Computed values

[DFT-PBEsol] Sr2AuN (R-3m, No. 166): volume of the unit cell (hexagonal axes, Z = 3) = 279.9 Å³
[DFT-r2SCAN] half-Heusler ZrPdSn: unit cell volume (12 atoms) = 256.9 Å³
[DFT-PBEsol] SnPtS4 (Imma, No. 74): unit cell volume = 525.1 Å³, number of formula units Z = 4
[PW91] BaGeCO (P3m1, No. 156): unit cell volume (4 atoms) = 72.24 Å³
[PET-OMat-S (machine-learned potential)] Ge3Si5 (P-4m2): volume of the unit cell = 172.3 Å³, number of formula units Z = 1
[B1WC] Sc8Si4TeSe3 (R-3m): conventional cell volume (hexagonal axes) = 986.3 Å³, number of formula units Z = 3
[optPBE-vdW] Sc4AuCu2Cd (R-3m, No. 166): cell volume V (hexagonal axes, 24 atoms) = 462.7 Å³, volume per atom = 19.28 Å³
[DFT-r2SCAN] SrLa3Hf2Ru2O12 (P1, No. 1): volume of the conventional unit cell = 263.0 Å³, number of formula units Z = 1
[DFT (LDA)] Na2Be4(B2O5)(BO3)2 (P1): unit cell volume (Z = 8) = 1554 Å³
[MACE-MPA-0 (machine-learned potential)] MgCoGeO4 (Imma, No. 74): unit cell volume = 302.7 Å³, number of formula units Z = 4
[DFT-PBEsol] Pb2RuNbO6 (I4/m, No. 87): volume of the unit cell (20 atoms) = 251.1 Å³, volume per atom = 12.55 Å³
[r²SCAN+rVV10] Si(NH2)2F2 (C2/m, No. 12): unit cell volume = 133.7 Å³, number of atoms in the cell = 18